With DFT-r2SCAN, we obtain for barium chromium niobium oxide (Ba₂CrNbO₆) [P6₃/mmc] a magnetic moment of 0.00 μB per formula unit.
With DFT-r2SCAN, we obtain for Cu₂O(SeO₄) [C2/c] a magnetic moment of 0.00 μB per formula unit.
With r²SCAN+rVV10, we obtain for Zn(C2H3O2)2·2H2O [C2/c] a magnetic moment of 0.00 μB per formula unit.
With DFT-r2SCAN, we obtain for Ca₃In₂Si₃O₁₂ [Ia3̄d] a magnetic moment of 0.00 μB per formula unit.
Calculations on L12 Fe₃Ge with LDA+SOC yield a magnetic moment of 6.23 μB per formula unit.
With DFT-PBEsol, we obtain for calcium chromium iridium germanide (CaCrIrGe₂) [I4̄m2] (remark: another spin order may be lower) a magnetic moment of 2.38 μB per formula unit.
With r²SCAN+U, we obtain for Pb2WO5 [C2/m] a magnetic moment of 0.00 μB per formula unit.
Calculations on MnCrGe2 [Fm-3m] with DFT-PBE (remark: another spin order may be lower) yield a magnetic moment of 2.82 μB per formula unit.
Calculations on the Fe-Co-Ni compound FeCo₃Ni₃ [Cm] with DFT-PBEsol (remark: another spin order may be lower) yield a magnetic moment of 9.39 μB per formula unit.
Calculations on vanadium tin selenide (VSnSe₄) [P2/m] with DFT-HSE06 yield a magnetic moment of 0.00 μB per formula unit.
Calculations on iron zirconium oxide (FeZr₂O₅) [Cmcm] with DFT-r2SCAN (remark: other calculations of this phase find no net moment) yield a magnetic moment of 4.0 μB per formula unit.
With r²SCAN+rVV10, we obtain for ZrRh3B [Pm-3m] a magnetic moment of 0.00 μB per formula unit.